When tetragonal SrN₂ (strontium nitride) (#139) is calculated with r2SCAN, the cell volume (Z = 2) is 92.52 Å³.
We ran PET-MAD-S 1.6 (machine-learned potential) on Ta2NbMoP4 (P3m1) and found that its cell volume (Z = 1) is 123.4 Å³.
We ran r2SCAN on monoclinic Li₂Mg₂GeO₅ (#4) and found that its unit cell volume (20 atoms) is 221.2 Å³.
We ran r2SCAN on orthorhombic Nb-Ru compound NbRu₇ (#35) and found that its cell volume (16 atoms) is 223.9 Å³.
We ran r2SCAN on orthorhombic Tl₃VSe₂S₂ (#42) and found that its volume of the conventional unit cell is 917.9 Å³ and its number of formula units Z is 4.
When orthorhombic Os-Ir compound OsIr₃ (#65) is calculated with r²SCAN+SOC, the volume of the unit cell is 113.3 Å³ and the number of atoms in the cell is 8.
When rhombohedral SrSnSb₂ (strontium tin antimonide) (#166) is calculated with r²SCAN+rVV10, the unit cell volume (hexagonal axes) is 387.2 Å³ and the number of formula units Z is 3.
We ran r2SCAN on monoclinic Ga₂Si₂O₇ (#15) and found that its conventional cell volume is 486.2 Å³, its number of atoms in the cell is 44 and its volume per atom is 11.05 Å³.
We ran r²SCANh on rhombohedral YCoHfN₃ (yttrium cobalt hafnium nitride) (#160) and found that its unit cell volume (hexagonal axes, Z = 3) is 227.2 Å³.
We ran PBEsol on rhombohedral Sc₂Ga₂AlN₅ (scandium gallium aluminum nitride) (#160) and found that its conventional cell volume (hexagonal axes, 30 atoms) is 297.6 Å³.
When rhombohedral Li₂HN (#160) is calculated with PBE+D3(BJ), the volume of the unit cell (hexagonal axes) is 95.86 Å³ and the number of formula units Z is 3.
We ran r2SCAN on monoclinic Pd₂PSb₂Cl (#4) and found that its volume of the conventional unit cell is 249.1 Å³ and its number of formula units Z is 2.